Computed values

[r2SCAN+SOC] CdBaSb2 (I4/mmm, tetragonal) (remark: The undoped crystal's own electrons and holes change the coefficient by 10 μV/K or more up to 10²⁰ per cm³ at 300 K, up to 10²¹ at 600 K and up to 10²¹ at 900 K, and the second set's often at heavier doping and lower temperature too. Those values, of which some even have their sign reversed, hang on the overlap, and on giving electrons and holes the same relaxation time. r2SCAN can close a real gap): intrinsic σ/τ along the a axis at 600 K = 190 ×10¹⁸ per Ω m s, intrinsic σ/τ along the a axis at 900 K = 240 ×10¹⁸ per Ω m s
[DFT (r2SCAN)] conichalcite (CaCuAsO5H): distance between the nearest hydrogen and oxygen atoms = 0.99 Å, distance between the nearest arsenic and oxygen atoms = 1.68 Å, distance between the nearest copper and oxygen atoms = 1.89 Å, distance between the nearest calcium and oxygen atoms = 2.38 Å
[DFT (r2SCAN)] RhPd2Ag2O6 (C2/m, monoclinic): calculated bandgap energy = 0.00 eV
[r2SCAN+rVV10] C17H12Br2N4O2S (P-1, triclinic): E above hull = 321 meV per atom, energy of cohesion = 5.05 eV per atom, mass density = 1.93 g/cm³
[HSE06+SOC] MgSn(SO4)2 (C2/m), electrons: maximum power factor divided by relaxation time at 300 K = 11 ×10¹⁰ W/(m K² s), maximum power factor divided by relaxation time at 600 K = 20 ×10¹⁰ W/(m K² s), maximum power factor divided by relaxation time at 900 K = 21 ×10¹⁰ W/(m K² s)
[DFT (r2SCAN)] orthorhombic ZnCu2SiSe4, Zn 2p XPS peak, reference: zinc, in space group 194: binding energy with respect to the top of the valence band = 1022.24 eV, core-level shift = 0.44 eV, initial-state shift = -0.55 eV, relaxation contribution to the binding energy shift = 1.00 eV
[DFT (r2SCAN)] GaAlIn2Te4 (P1, triclinic): lowest q = 0 optical phonon frequency ν_opt (minus sign if imaginary) = 23.60 cm⁻¹
[DFT (r2SCAN)] IrRuYP2 (I-4m2, tetragonal): DOS at E_F with SOC = 0.32 per eV per atom, atomisation energy per atom including spin-orbit effects = 5.73 eV per atom
[hybrid DFT (HSE06)] TlSnSbO6 (P42nm): calculated bandgap energy = 1.69 eV
[DFT (r2SCAN)] In2Al2PAsSb2 (Cm, monoclinic), uniaxially strained by -0.5% along [100] (remark: without LO-TO splitting): highest Γ-point phonon frequency = 355 cm⁻¹
[r2SCAN with HSE06 band edges] cubic W2HfO8, O-site F, Wyckoff site 4a, x = 0.48, y = 0.48, z = 0.48 (remark: further charges may be stable): (+1/0) level relative to the valence band maximum = 4.06 eV, donor ionization energy (+1/0) = 1.38 eV
[HSE06+SOC] FeB-type HfSi: intrinsic carrier concentration at 300 K = 4e+20 cm^-3, intrinsic carrier concentration at 600 K = 4.7e+20 cm^-3, intrinsic carrier concentration at 900 K = 5.8e+20 cm^-3
[r2SCAN+rVV10] NaCl-type ScSb: mass density = 5.50 g/cm³, energy of cohesion = 4.64 eV per atom, DOS at the Fermi level = 0.146 per eV per atom; vs measured: cohesive energy 774 kJ/mol, or 4.01 eV per atom (heats of formation)
[DFT-PBEsol] NiO (Fm-3m), Au substituting for Ni, 6.25% Au (remark: not the ground state; doubtful: the moment doesn't fit the electron count, so bands are partly filled on this k-mesh): electronic density of states near the Fermi level (within about 0.4 eV) = 0.774 states/eV per atom, spin polarisation of the electronic states near the Fermi level = -20.40 %, cell spin magnetic moment = 19.37 μB, max. atomic spin moment m_s = 1.256 μB
[r2SCAN shifted to the HSE06 gap] TiAl2Ca3O8 (P2_1, monoclinic): n at 589 nm along the indicatrix axis 15° from the crystallographic c axis = 1.91, refractive index at 589 nm for light polarized along b = 1.94, refractive index at 589 nm in a direction 14° from the a axis = 1.95
[r2SCAN's bands fitted to HSE06's (with spin-orbit coupling)] chalcopyrite SnBeP2, temperature: 300, bands: hse06, carriers: holes, doping: 19: SOC-included HSE06 gap of the input bands = 1.60 eV
[r2SCAN+U] SrCo2As2O8 (R-3, rhombohedral) (remark: without LO-TO splitting): highest Γ-point phonon frequency = 910 cm⁻¹
[DFT (r2SCAN)] Ca2N2F (C2/c, monoclinic): dip position in the reflection spectrum = 450 nm, reflectivity at the dip = 8 %
[DFT (r2SCAN)] Mo4Cr2Al3C3 (C2/c): ΔH_f = -0.15 eV per atom
[DFT (r2SCAN)] KTlRhF6 (P312): distance between the nearest rhodium and fluorine atoms = 1.94 Å, distance between the nearest thallium and fluorine atoms = 2.56 Å, distance between the nearest potassium and fluorine atoms = 2.69 Å
[DFT (r2SCAN)] rhombohedral TiBaO3 (R3m, rhombohedral) (remark: doubtful: two programs disagree under PBEsol): average linear CTE at 300 K = 6.913 ×10⁻⁶ K⁻¹, α_c at 300 K = 5.284 ×10⁻⁶ K⁻¹, heat-capacity-weighted average of the mode Grüneisen parameters at 300 K = 0.953; vs measured: TiBaO3 (P4mm): linear thermal expansion coefficient 6.2 10⁻⁶/K (single crystal, along c, 277 to 293 K); TiBaO3 (perovskite, P4mm): linear thermal expansion coefficient 10 10⁻⁶/K (300 to 700 K); TiBaO3 (tetragonal perovskite, P4mm): Grüneisen parameter 1 (293 K)
[DFT (r2SCAN)] SnAl2ZnO6 (R3, rhombohedral), neutral vacancy on the O sublattice (site 1 of 2), periodic cell with 40 atoms: average outward displacement of the defect's nearest neighbors = -0.073 Å, maximum atomic displacement in the host lattice = 0.326 Å
[DFT (r2SCAN)] amorphous Fe62B33Ni5 (remark: a learned potential made the glass): vibrational specific heat (harmonic, T = 500 K) = 0.557 J/g·K, vibrational specific heat (harmonic, T = 600 K) = 0.571 J/g·K
[DFT (r2SCAN)] Pt2MgBa2 (Ibam, orthorhombic): 5d-projected local density of states at the Fermi level per eV per barium atom = 0.50, 5d-projected local density of states at the Fermi level per eV per platinum atom = 0.094
[r2SCAN+rVV10] BiI2Br (C2/m, monoclinic): phonon cutoff frequency = 165 cm⁻¹, highest LO phonon frequency at Γ = 165 cm⁻¹, ⟨ω_ph⟩ = 78 cm⁻¹, first-moment Debye temperature = 149 K, largest gap in the vibrational density of states (VDOS) = 0 cm⁻¹, vibrational energy at 0 K = 14.4 meV per atom
[r2SCAN with HSE06 band edges] BaMoO6Se (P2_1/c, monoclinic), vacancy on the O sublattice, Wyckoff 4e, x = 0.11, y = 0.61, z = 0.0 (remark: further charges may be stable; From another starting structure this defect rearranged the whole cell, so a lower form exists, its energies are upper limits, and its levels may be wrong): number of unpaired electrons (q = +2) = 0.00, number of unpaired electrons (q = +1) = 1, number of unpaired electrons (q = 0) = 0.00
[r2SCAN+U] CaCoRuO6 (P312): avg. Bader charge (Ca) = 1.68 e, avg. Bader charge (Co) = 1.59 e, avg. Bader charge (Ru) = 2.33 e, avg. Bader charge (O) = -0.93 e
[DFT (r2SCAN)] ZnCuMn2 (P4mm, tetragonal): mass density = 7.33 g/cm³, energy above the convex hull of competing phases = 40 meV per atom, energy of cohesion = 3.03 eV per atom, DOS at the Fermi level = 0.25 per eV per atom
[r2SCAN+rVV10] AgLaBaTe3 (P2_1/m, monoclinic): calculated minimum vertical gap between the valence and conduction bands = 1.06 eV, calculated E_g^SOC = 0.90 eV
[r2SCAN+rVV10] PdLa6Te2 (P-62m, hexagonal): mass density = 7.11 g/cm³
[r2SCAN+rVV10] C9H10CuN6O (P-1, triclinic): occupation n_3d per Cu atom = 9.3, occupied Cu 3d band center relative to the valence band maximum = -2.49 eV, occupation n_2p per C atom = 2.7, occupied C 2p band center relative to the valence band maximum = -5.53 eV, occupation n_2p per O atom = 4.7, occupied O 2p band center relative to the valence band maximum = -4.23 eV
[DFT (r2SCAN)] Cu4Pd5V (Pmma, orthorhombic): principal component of the electric field gradient at the vanadium site = 1.97 ×10²¹ V/m², vanadium electric field gradient (EFG) asymmetry parameter = 0.34, magnitude of C_Q(V) = 2.47 MHz, highest V NQR frequency = 0.524 MHz